{"compound": "Dy₁₂Pb₄B₃C", "space_group": "Im3̄m, no. 229", "method": "r²SCAN", "unit-cell volume (40 atoms) [Å³]": 992.0}
{"compound": "A15 Nb₃Au", "method": "HISS", "unit-cell volume (8 atoms) [Å³]": 140.6}
{"compound": "LiMgPtSn", "space_group": "F-43m", "method": "PET-MAD-S 1.6 (machine-learned potential)", "unit-cell volume [Å³]": 266.2, "number of formula units Z": 4}
{"compound": "AsF3", "space_group": "Pna21", "method": "r2SCAN+rVV10", "unit-cell volume [Å³]": 240.2, "number of atoms in the cell": 16}
{"compound": "CuAu-ordered GaAlN₂", "method": "SCAN", "unit-cell volume [Å³]": 43.38, "number of formula units Z": 1}
{"compound": "Sr₂BiSbO₆", "space_group": "C2/m, no. 12", "method": "r²SCAN", "unit-cell volume [Å³]": 295.5, "number of formula units Z": 2}
{"compound": "β-magnesium silver antimonide", "method": "r²SCAN", "unit-cell volume [Å³]": 133.2, "number of formula units Z": 2}
{"compound": "LaAlO₃ (lanthanum aluminate)", "space_group": "Imma, no. 74", "method": "MACE-MPA-0+D3(BJ) (machine-learned potential)", "unit-cell volume [Å³]": 218.9, "number of formula units Z": 4, "volume per atom [Å³]": 10.94}
{"compound": "MgZn2", "space_group": "C2/c", "method": "GGA-PBEsol", "unit-cell volume [Å³]": 193.2, "number of formula units Z": 4, "volume per atom [Å³]": 16.10}
{"compound": "La₃YO₃(O₂)₃", "space_group": "P1̄, no. 2", "method": "HSE06", "unit-cell volume [Å³]": 364.3, "number of formula units Z": 2, "volume per atom [Å³]": 14.01}
{"compound": "PtCuAl₂", "space_group": "P6̄m2, no. 187", "method": "GGA-PBEsol", "unit-cell volume [Å³]": 56.79, "number of atoms in the cell": 4, "volume per atom [Å³]": 14.20}
{"compound": "RbAgCoCl₆", "space_group": "C2, no. 5", "method": "r2SCAN+U+rVV10", "unit-cell volume (Z = 2) [Å³]": 509.4, "volume per atom [Å³]": 28.30}